First-principles data

Q: What does GGA-PBEsol give for Hf4CN3 (Pm-3m, No. 221)?
A: The density is 13.76 g cm⁻³, the nearest-neighbor distance averaged over all atoms is 2.263 angstrom, the unit-cell parameter a is 4.525 angstrom and the Hf-site bond length averaged over the 6 nearest neighbours is 2.263 angstrom.

Task: estimate the r2SCAN+rVV10 result for LuHCl (R-3m, No. 166).
Answer: density 6.96 g cm⁻³, energy above the lowest-energy combination of other phases -54 meV per atom, cohesive energy E_c 4.36 eV per atom and total DOS at the Fermi energy 0.14 per eV per atom

Task: estimate the r²SCAN result for α-alumina.
Answer: density 3.99 g cm⁻³, energy above the lowest-energy combination of other phases -314 meV per atom and cohesive energy E_c 6.45 eV per atom
In experiments on it, the density is 4 g/cm³ (corundum, ruby) and the cohesive energy is 3052 kJ/mol (α, 0 K, from formation enthalpies).

Task: estimate the r2SCAN+rVV10 result for niobium dioxide bromide (Pnma, No. 62).
Answer: density 4.91 g cm⁻³, energy above the lowest-energy combination of other phases -11 meV per atom and cohesive energy E_c 5.86 eV per atom